DFT results

Formula, Symmetry, System, experimental value, Functional, Remark, Result
Na2CdZn3AlGaS8, P1, -, -, MACE-MPA-0 (machine-learned potential), -, incompressibility 52 GPa
GeAs2, -, "neutral As vacancy (V(As)) (site 4 of 4) in a sheet, cell size N_atoms = 48", -, PBEsol, -, calculated occupied-unoccupied gap 0.131 eV
VAl14, P42/mnm, -, -, r2SCAN, -, width of the energy range where the principal components of Re ε differ in sign 0.00 eV; average interband dielectric loss factor ε″ over the 800–2500 nm band 111
TaMoVCrC2, P4mm, -1% uniaxial strain along [110], -, PBEsol, -, lowest q = 0 optical phonon frequency ν_opt (minus sign if imaginary) 143.1 1/cm
Zr2Sb, "I4/mmm, tetragonal", -, -, r2SCAN, -, smallest zirconium–zirconium separation d_min 2.92 Å; nearest-neighbour Zr–Sb distance 2.94 Å
Fe5SiB2, "I4/mcm, tetragonal", -, -, PBEsol, -, electronic mean free path λ at T = 300 K weighted by contribution to the current 2.5 nm; current spin polarization (majority spin positive) 23 %
AlGaZnSe4, "I-4, tetragonal", -, -, r2SCAN, -, electron density-of-states effective mass 0.20 m_0; effective conduction band density of states (300 K) 2.2e+18 per cm³; gap to the next-higher conduction band 1.00 eV; effective mass of holes 0.92 m_0; density of states effective mass of holes 2.6 m_0; valence band effective density of states N_v at 300 K 1.1e+20 per cm³
RhInS3(110) surface, "I41/amd, tetragonal", -, -, r2SCAN, -, E_surf 0.65 J m⁻²
Au5Cr, "Cm, monoclinic", -, -, r2SCAN, -, maximum spin moment within an atomic sphere 3.76 μ_B
CoFe, "R-3m, rhombohedral", -, "Fe0.5Co0.5 (alloy): magnetic anisotropy constant = -0.0068 MJ/m³ (293 K, K1; composition in %); CoFe (Pm-3m): ordered moment = 2.9 μB (for Fe, ordered alloy, neutron diffraction and magnetometer)", PBEsol, -, mean density of states in a window of roughly ±0.2 eV centred on E_F 1.393 states/eV per atom; average v_F 2.612 10⁵ m/s; degree of spin polarisation around E_F -17.37 %; largest local magnetic moment (spin contribution) 2.255 μ_B; magnetocrystalline anisotropy energy E_MCA (positive favors an easy axis) -0.057 meV per atom; MAE density (easy axis if positive) -0.846 MJ/m³
Sr3Te2Se, "Immm, orthorhombic", 300 K, -, r²SCAN+rVV10, -, lattice thermal conductivity (k_L) 6.2 W/m-K; lattice thermal conductivity κ_l in the absence of isotopic disorder 6.3 W/m-K; phonon thermal conductivity for a grain size of 100 nm 4.1 W/m-K; phonon thermal diffusivity 5.3 mm²/s; constant-volume heat capacity 1.16 MJ/(m³ K); anharmonic phonon linewidth as a percentage of phonon frequency (weighted by heat capacity) 1.0
PdHgRbBr5, "C2/c, monoclinic", -, -, r²SCAN+rVV10, -, enthalpy of formation -0.81 eV per atom
antifluorite Ca2Si, -, -, -, LAK, -, magnetic moment per atom 0.00 μB/atom
Ag2Mg2La, "I4/mmm, tetragonal", -, -, r2SCAN, -, unscreened free-carrier plasma energy ħω_p 5.26 eV; lowest principal unscreened plasma frequency 5.01 eV; lowest bulk plasmon energy 10.32 eV; −Re(ε)/Im(ε) at a wavelength of 633 nm 0.93; solar energy absorption of an opaque layer 29 %; visible light transmittance of a 10 nm film 38 %
FeSrTeO6, "P-31c, trigonal", -, -, r²SCAN+U, -, linear pressure coefficient of E_g 2.0 meV/GPa; calculated band gap volume deformation potential -0.18 eV; calculated V(∂E_g^dir/∂V) -0.29 eV; slope of ln(magnetic moment) vs. ln(volume) 0.16; B 92.4 GPa
BSeS, P-1, -, -, r²SCAN+rVV10, -, E_hull 74 meV per atom; cohesive energy (E_coh) 4.28 eV per atom; density 2.99 g/cm3
InPb2I5, "I4/mcm, tetragonal", -, -, r²SCAN+rVV10 shifted to the HSE06 gap, -, long-wavelength refractive index 2.72; high-frequency relative permittivity 7.37; real refractive index (589 nm) 3.01; Δn (long-wavelength limit) 0.062; Δn at 589 nm 0.086; direct absorption onset at α = 1 μm⁻¹ 2.83 eV
amorphous B53Si47 oxide, -, -, -, r²SCAN with HSE06's shift, a learned potential made the glass, calculated E_g (Tauc) 8.147 eV; optical constant n at 633 nm 1.456
KAg2OsCl8, P-1, -, -, r²SCAN+rVV10, -, electron density-of-states effective mass 5.2 m_0; effective conduction band density of states (300 K) 3e+20 per cm³; energy offset of the next same-spin conduction band 0.02 eV; effective mass of holes 3.8 m_0; density of states effective mass of holes 4.2 m_0; valence band effective density of states N_v at 300 K 2.1e+20 per cm³
AgCS3, R-3c, -, -, PBEsol, -, calculated E_g 0.00 eV
NaBa2Fe2N3, C2/c, -, -, PBEsol, -, atomic volume 17.2 Å³ per atom
CaZnSiO4·H2O, Cc, -, -, r2SCAN, -, bulk-to-shear modulus ratio 2.08; longitudinal speed of sound 6.88 km/s; v_t 3.72 km/s; Debye velocity 4.15 km/s; θ_D 562 K; lower limit of lattice thermal conductivity 1.6 W/m-K
TiIn2F6, "C2/m, monoclinic", -, -, HSE06, -, calculated smallest direct gap 2.429 eV
Ta4HfC4, "I4/m, tetragonal", -, -, vdW-DF-cx, -, calculated E_g 0.00 eV
PuMnTlSe3, "Cmcm, orthorhombic", -, -, r²SCAN+rVV10, -, E_hull 34 meV per atom; cohesive energy (E_coh) 4.14 eV per atom; density 7.35 g/cm3; heat of formation with spin-orbit effects included -1.165 eV per atom
PtFeV2, "P4/mmm, tetragonal", -, -, r2SCAN, -, unscreened plasma frequency 5.17 eV; Fermi velocity v_F (rms) 4.17 ×10⁵ m/s; ρ_0λ product 8.15 ×10⁻¹⁶ Ω m²; lowest plasma frequency ω_p 4.52 eV; largest intraband plasma frequency 6.27 eV; resistivity–mean free path product along the best axis 5.79 ×10⁻¹⁶ Ω m²
Ga2GeO4F2, "Pnma, orthorhombic", 600 K, -, r2SCAN, -, lattice thermal conductivity (k_L) 5.8 W/m-K; lattice thermal conductivity κ_l in the absence of isotopic disorder 5.9 W/m-K; phonon thermal conductivity for a grain size of 100 nm 4.0 W/m-K; phonon thermal diffusivity 1.7 mm²/s; constant-volume heat capacity 3.47 MJ/(m³ K); anharmonic phonon linewidth as a percentage of phonon frequency (weighted by heat capacity) 3.0
MgSeO3, "Pnma, orthorhombic", interstitial O (O(i)), -, DD-RSH-CAM, -, acceptor level (0/-1) above E_v 3.57 eV; acceptor level (0/-1) below E_c 3.53 eV; double acceptor level (-1/-2) above E_v 4.39 eV; double acceptor level (-1/-2) below E_c 2.71 eV
Al(SO4)F, C2/c, electrons, -, r²SCAN+SOC, -, thermoelectric power at 900 K and a carrier density of 1e+18 cm⁻³ -556 μV K⁻¹; thermoelectric power at 900 K and a carrier density of 1e+19 cm⁻³ -359 μV K⁻¹; thermoelectric power at 900 K and a carrier density of 1e+20 cm⁻³ -174 μV K⁻¹
InTm2, "P63/mmc, hexagonal", -, -, r2SCAN, "metallic, and in good metals electrons carry most of the heat", bulk-to-shear modulus ratio 1.89; longitudinal speed of sound 3.35 km/s; v_t 1.86 km/s; Debye velocity 2.08 km/s; θ_D 207 K; lower limit of lattice thermal conductivity 0.44 W/m-K
Pu2CuLiO2Se2, "P-4m2, tetragonal", -, -, r2SCAN, -, EFG asymmetry parameter η at the Se site 0.90
Mn2Zr2CSi2, I4/mmm, -, -, PBEsol, -, isotropic shear modulus μ (Hill approximation) 119.0 GPa; Hill-averaged Young's modulus 296.0 GPa; single-crystal elastic constant C11 389.3 GPa; single-crystal elastic constant C12 137.7 GPa; single-crystal elastic constant C13 72.60 GPa; single-crystal elastic constant C33 391.5 GPa